First-principles data

According to r²SCAN+rVV10, PbO2 (plumbic oxide) [Pnma] has a unit cell volume (Z = 4) of 157.6 Å³.

At the r²SCAN+rVV10 level, CrI2 [P-31c] shows a unit cell volume (Z = 6) of 573.1 Å³.

According to PET-OMAD-S (machine-learned potential), VTi2NbSi4 [Pmmm] has a unit cell volume (Z = 1) of 113.7 Å³ and a volume per atom of 14.21 Å³.

At the DFT (r2SCAN) level, Ga2MgPdLa [F222] shows a unit cell volume of 416.3 Å³ and a number of atoms in the cell of 20.

According to r²SCAN+rVV10, Au3Mn2Sb3 [P63cm] has a unit cell volume of 363.7 Å³ and a number of atoms in the cell of 16.

According to DFT (r2SCAN), Co8Si [I4/mmm] has a unit cell volume (Z = 2) of 195.4 Å³.

According to PBEsol+U, CrAlH6 [R-3] has a unit cell volume (hexagonal axes, Z = 3) of 191.4 Å³ and a volume per atom of 7.974 Å³.

According to DFT (r2SCAN), ThY4N5 [I4/mmm] has a unit cell volume of 305.6 Å³ and a number of formula units Z of 2.

According to MACE-MPA-0 (machine-learned potential), Fe2Co [P-3m1] has a unit cell volume of 70.38 Å³ and a number of formula units Z of 2.

At the DFT (r2SCAN) level, Nb12CsC6O6 [P-31m] shows a unit cell volume (Z = 1) of 376.2 Å³.

According to DFT-PBEsol, Ir2Ge3 [C2/c] has a unit cell volume (20 atoms) of 347.6 Å³.

According to DFT (r2SCAN), CoNbGe [Pnma] has a unit cell volume (12 atoms) of 167.8 Å³ and a volume per atom of 13.98 Å³.